We ran PBEsol on Pb₂TeSe in No. 129 and found that its cell volume V is 247.9 Å³ and its number of formula units Z is 2.
We ran r2SCAN on TiNbN₂ in No. 160 and found that its unit cell volume (hexagonal axes) is 122.5 Å³ and its number of atoms in the cell is 12.
When AuCuIn in No. 216 is calculated with PET-MAD-S 1.6 (machine-learned potential), the unit-cell volume is 241.9 Å³ and the number of atoms in the cell is 12.
When Sc₂WO₆ in No. 150 is calculated with r2SCAN, the unit cell volume is 315.6 Å³, the number of atoms in the cell is 27 and the volume per atom is 11.69 Å³.
When CaAg₆Ga₂ in No. 123 is calculated with r2SCAN, the unit cell volume (9 atoms) is 170.1 Å³.
When Li2HgCl4 in I-42m is calculated with r2SCAN+rVV10, the unit cell volume is 330.4 Å³ and the number of atoms in the cell is 14.
We ran MS2 on LiCaAlF6 in P-31c and found that its conventional cell volume is 208.8 Å³, its number of formula units Z is 2 and its volume per atom is 11.60 Å³.
We ran r2SCAN+rVV10 on Ga₂Al₂N₃P in No. 8 and found that its volume of the conventional unit cell (16 atoms) is 206.5 Å³.
When Mg₄TaNbN₆ in No. 8 is calculated with PET-MAD-S 1.6 (machine-learned potential), the unit-cell volume (24 atoms) is 317.9 Å³ and the volume per atom is 13.24 Å³.
We ran r2SCAN on VTaGe₄ in No. 12 and found that its volume of the unit cell (12 atoms) is 183.9 Å³ and its volume per atom is 15.33 Å³.
When YSc₂In₃Te₆ in No. 12 is calculated with HSE06, the volume of the unit cell is 769.0 Å³, the number of formula units Z is 2 and the volume per atom is 32.04 Å³.
When C15 MgCu₂ is calculated with HSE06, the cell volume V is 353.3 Å³ and the number of formula units Z is 8.
We ran PBE+D3(BJ) on Sn₃SSe₅ in No. 8 and found that its volume of the unit cell is 449.7 Å³ and its number of formula units Z is 2.
When AlB2-type MgB₂ in No. 191 is calculated with PBEsol, the unit cell volume is 28.44 Å³ and the number of atoms in the cell is 3.
We ran r2SCAN on 2H-SiGe and found that its unit-cell volume is 85.76 Å³ and its number of formula units Z is 2.
We ran LDA on half-Heusler MgPtSb in No. 216 and found that its volume of the unit cell is 240.9 Å³ and its number of formula units Z is 4.